BaTl2 (space group P6_3/mmc, #194) | DFT (r2SCAN) | resistivity rise at 300 K: 0.34 % per K | resistivity at 77 K: 9.0 μΩ cm | resistivity of 8nm wire along best of three axes at 300 K: 120 μΩ cm | current weighted mean free path at 300 K: 30 nm | Drude lifetime at 300 K: 41 fs | electronic thermal conductivity by Wiedemann Franz at 300 K: 19 W/(m K)
ScNi4Sn (space group F-43m, #216) | PBEsol + spin-orbit coupling | resistivity rise at 300 K: 0.36 % per K | resistivity at 77 K: 10 μΩ cm | resistivity of 8nm wire along best of three axes at 300 K: 74 μΩ cm | current weighted mean free path at 300 K: 2.9 nm | Drude lifetime at 300 K: 10 fs | electronic thermal conductivity by Wiedemann Franz at 300 K: 12 W/(m K)
SrPtIn6 (space group P4/mmm, #123) | PBEsol + spin-orbit coupling | resistivity rise at 300 K: 0.34 % per K | resistivity at 77 K: 4.4 μΩ cm | resistivity of 8nm wire along best of three axes at 300 K: 35 μΩ cm | current weighted mean free path at 300 K: 10 nm | Drude lifetime at 300 K: 11 fs | electronic thermal conductivity by Wiedemann Franz at 300 K: 36 W/(m K)
CaZnSn (space group P6_3mc, #186) | DFT (r2SCAN) | resistivity rise at 300 K: 0.35 % per K | resistivity at 77 K: 6.8 μΩ cm | current weighted mean free path at 300 K: 34 nm | Drude lifetime at 300 K: 47 fs | electronic thermal conductivity by Wiedemann Franz at 300 K: 19 W/(m K) | plasma energy: 1.6 eV
NdAuIn (space group P-62m, #189) | DFT (r2SCAN) | resistivity rise at 300 K: 0.34 % per K | resistivity at 77 K: 9.7 μΩ cm | resistivity of 8nm wire along best of three axes at 300 K: 30 μΩ cm | current weighted mean free path at 300 K: 6.5 nm | Drude lifetime at 300 K: 11 fs | electronic thermal conductivity by Wiedemann Franz at 300 K: 16 W/(m K)
RuN2 (space group Pnnm) | DFT (r2SCAN) | resistivity rise at 300 K: 0.47 % per K | resistivity at 77 K: 2.6 μΩ cm | resistivity of 8nm wire along best of three axes at 300 K: 34 μΩ cm | current weighted mean free path at 300 K: 5.5 nm | Drude lifetime at 300 K: 9.5 fs | electronic thermal conductivity by Wiedemann Franz at 300 K: 23 W/(m K)
CsCl-type YCu | DFT (r2SCAN) | resistivity rise at 300 K: 0.35 % per K | resistivity at 77 K: 4.0 μΩ cm | resistivity of 8nm wire along best of three axes at 300 K: 27 μΩ cm | current weighted mean free path at 300 K: 6.2 nm | Drude lifetime at 300 K: 8.8 fs | electronic thermal conductivity by Wiedemann Franz at 300 K: 38 W/(m K)
Er2MgGe2 (space group P4/mbm, #127) | DFT (r2SCAN) | resistivity rise at 300 K: 0.36 % per K | resistivity at 77 K: 5.2 μΩ cm | resistivity of 8nm wire along best of three axes at 300 K: 39 μΩ cm | current weighted mean free path at 300 K: 11 nm | Drude lifetime at 300 K: 19 fs | electronic thermal conductivity by Wiedemann Franz at 300 K: 23 W/(m K)
Ti5Ge3 (space group P6_3/mcm, #193) | DFT (r2SCAN) | resistivity rise at 300 K: 0.38 % per K | resistivity at 77 K: 6.9 μΩ cm | resistivity of 8nm wire along best of three axes at 300 K: 46 μΩ cm | current weighted mean free path at 300 K: 4.4 nm | Drude lifetime at 300 K: 15 fs | electronic thermal conductivity by Wiedemann Franz at 300 K: 13 W/(m K)
Ti2AlC (space group R-3m, #166) | DFT (r2SCAN) | resistivity rise at 300 K: 0.44 % per K | resistivity at 77 K: 1.0 μΩ cm | resistivity of 8nm wire along best of three axes at 300 K: 19 μΩ cm | current weighted mean free path at 300 K: 13 nm | Drude lifetime at 300 K: 24 fs | electronic thermal conductivity by Wiedemann Franz at 300 K: 51 W/(m K)
DyMgSn (space group I4/mmm, #139) | DFT (r2SCAN) | resistivity rise at 300 K: 0.35 % per K | resistivity at 77 K: 4.5 μΩ cm | resistivity of 8nm wire along best of three axes at 300 K: 43 μΩ cm | current weighted mean free path at 300 K: 11 nm | Drude lifetime at 300 K: 19 fs | electronic thermal conductivity by Wiedemann Franz at 300 K: 29 W/(m K)
Ti3W (space group Cmcm, #63) | PBEsol + spin-orbit coupling | resistivity rise at 300 K: 0.36 % per K | resistivity at 77 K: 21 μΩ cm | resistivity of 8nm wire along best of three axes at 300 K: 130 μΩ cm | current weighted mean free path at 300 K: 1.0 nm | Drude lifetime at 300 K: 3.1 fs | electronic thermal conductivity by Wiedemann Franz at 300 K: 6.1 W/(m K)
Ti2MnPt (space group P4/mmm, #123) | DFT (r2SCAN) | resistivity rise at 300 K: 0.36 % per K | resistivity at 77 K: 4.4 μΩ cm | resistivity of 8nm wire along best of three axes at 300 K: 29 μΩ cm | current weighted mean free path at 300 K: 4.6 nm | Drude lifetime at 300 K: 8.5 fs | electronic thermal conductivity by Wiedemann Franz at 300 K: 28 W/(m K)
HfAu (space group P4/nmm) | PBEsol + spin-orbit coupling | resistivity rise at 300 K: 0.35 % per K | resistivity at 77 K: 3.5 μΩ cm | resistivity of 8nm wire along best of three axes at 300 K: 29 μΩ cm | current weighted mean free path at 300 K: 8.3 nm | Drude lifetime at 300 K: 15 fs | electronic thermal conductivity by Wiedemann Franz at 300 K: 41 W/(m K)
ScHfB4 (space group P6/mmm, #191) | DFT (r2SCAN) | resistivity rise at 300 K: 0.54 % per K | resistivity at 77 K: 0.35 μΩ cm | resistivity of 8nm wire along best of three axes at 300 K: 19 μΩ cm | current weighted mean free path at 300 K: 18 nm | Drude lifetime at 300 K: 22 fs | electronic thermal conductivity by Wiedemann Franz at 300 K: 98 W/(m K)
Lu3NiGa5 (space group P-62m, #189) | DFT (r2SCAN) | resistivity rise at 300 K: 0.36 % per K | resistivity at 77 K: 4.5 μΩ cm | resistivity of 8nm wire along best of three axes at 300 K: 42 μΩ cm | current weighted mean free path at 300 K: 11 nm | Drude lifetime at 300 K: 19 fs | electronic thermal conductivity by Wiedemann Franz at 300 K: 26 W/(m K)
Ti4C3 (space group C2/m, #12) | DFT (r2SCAN) | resistivity rise at 300 K: 0.49 % per K | resistivity at 77 K: 1.4 μΩ cm | resistivity of 8nm wire along best of three axes at 300 K: 38 μΩ cm | current weighted mean free path at 300 K: 7.0 nm | Drude lifetime at 300 K: 16 fs | electronic thermal conductivity by Wiedemann Franz at 300 K: 25 W/(m K)
CaRu2SiP (space group I4mm, #107) | DFT (r2SCAN) | resistivity rise at 300 K: 0.39 % per K | resistivity at 77 K: 3.1 μΩ cm | resistivity of 8nm wire along best of three axes at 300 K: 37 μΩ cm | current weighted mean free path at 300 K: 6.0 nm | Drude lifetime at 300 K: 11 fs | electronic thermal conductivity by Wiedemann Franz at 300 K: 27 W/(m K)
La4SiSe2S (space group P2/m, #10) | DFT (r2SCAN) | resistivity rise at 300 K: 0.36 % per K | resistivity at 77 K: 4.4 μΩ cm | resistivity of 8nm wire along best of three axes at 300 K: 49 μΩ cm | current weighted mean free path at 300 K: 8.5 nm | Drude lifetime at 300 K: 13 fs | electronic thermal conductivity by Wiedemann Franz at 300 K: 28 W/(m K)
TaSiAs (space group P4/nmm, #129) | DFT (r2SCAN) | resistivity rise at 300 K: 0.38 % per K | resistivity at 77 K: 5.9 μΩ cm | current weighted mean free path at 300 K: 8.3 nm | Drude lifetime at 300 K: 15 fs | electronic thermal conductivity by Wiedemann Franz at 300 K: 17 W/(m K) | plasma energy: 2.8 eV
LaAg2Zn3 (space group P6/mmm, #191) | DFT (r2SCAN) | resistivity rise at 300 K: 0.34 % per K | resistivity at 77 K: 5.2 μΩ cm | resistivity of 8nm wire along best of three axes at 300 K: 35 μΩ cm | current weighted mean free path at 300 K: 6.0 nm | Drude lifetime at 300 K: 7.6 fs | electronic thermal conductivity by Wiedemann Franz at 300 K: 30 W/(m K)
Sr2Au3ZnGe4 (space group P-4m2, #115) | DFT (r2SCAN) | resistivity rise at 300 K: 0.35 % per K | resistivity at 77 K: 6.4 μΩ cm | resistivity of 8nm wire along best of three axes at 300 K: 41 μΩ cm | current weighted mean free path at 300 K: 6.4 nm | Drude lifetime at 300 K: 7.1 fs | electronic thermal conductivity by Wiedemann Franz at 300 K: 24 W/(m K)